First-principles data

| Compound | Space group | Functional | Energy of formation [eV/atom] |
|---|---|---|---|
| CoGaSe3 | Pmc21 | r²SCAN+rVV10 | -0.5 |